Calculated properties

| formula | space group | theory | result |
|---|---|---|---|
| Ca1 Ni1 O4 Rh1 | C2/c | r2SCAN+U | Ni atomic magnetic moment μ(Ni) 1.63 μB; Rh atomic magnetic moment μ(Rh) -0.47 μB |
| BaCuO2 (barium cuprate) | R-3m | r²SCAN | Cu atomic magnetic moment μ(Cu) 0.45 μB; O atomic magnetic moment μ(O) 0.24 μB |
| NaTlPuF6 | P-31c | r²SCAN | Pu atomic magnetic moment μ(Pu) 3.51 μB |
| Au1 O6 Pt3 | Cmmm | r²SCAN | Au atomic magnetic moment μ(Au) 0.39 μB |